{"compound": "KFeO3", "space_group": "P6_3/mmc, hexagonal", "method": "r2SCAN+U", "cell volume V [Å³]": 139.4, "number of atoms in the cell": 10}
{"compound": "silica", "space_group": "Ama2, orthorhombic", "method": "DFT-LDA", "cell volume [Å³]": 322.7, "number of formula units Z": 8}
{"compound": "FeTeO4", "space_group": "Cmmm, orthorhombic", "method": "PET-OMat-S (machine-learned potential)", "remark": "not the ground state", "unit cell volume [Å³]": 144.3, "number of formula units Z": 2}
{"compound": "lithium superoxide", "space_group": "Pa-3, cubic", "method": "WC", "cell volume V (Z = 4) [Å³]": 110.8, "volume per atom [Å³]": 9.237}